Computed values

HfTiV2O8 [C222]; PET-OMat-S (machine-learned potential); unit-cell volume: 293.0 Å³; number of formula units Z: 2
MnNiS4V [Imma]; DFT (r2SCAN); cell volume (Z = 4): 470.1 Å³
CaP4Sc2Ti [P2/m]; DFT-PBEsol; unit cell volume (Z = 1): 146.4 Å³
Ca2F7Rb3 [I4/mmm]; r²SCAN+rVV10; volume of the conventional unit cell (24 atoms): 441.8 Å³; volume per atom: 18.41 Å³
SrCaF4 [I41/amd]; MS0; cell volume V: 360.4 Å³; number of formula units Z: 4
AuBaIn2KPt3Tl2 [Pm]; DFT-PBEsol; volume of the unit cell (10 atoms): 245.8 Å³
Cu3Au-type InPt3; r²SCAN-L; volume of the conventional unit cell (4 atoms): 66.36 Å³
GeO4Ti [Pmmm]; DFT-PBEsol; cell volume (Z = 2): 119.1 Å³; volume per atom: 9.927 Å³
Pt7Ta [I4/mmm]; PET-OMat-S (machine-learned potential); volume of the conventional unit cell (16 atoms): 252.7 Å³; volume per atom: 15.79 Å³
BaCoRhSb2 [I-4m2]; hybrid DFT (HSE06); cell volume V: 240.4 Å³; number of formula units Z: 2
As3Cd4Cu [P-6m2]; revPBE; volume of the unit cell (Z = 1): 190.6 Å³
cubic HfO3Sr; DFT (r2SCAN); unit cell volume: 69.21 Å³; number of atoms in the cell: 5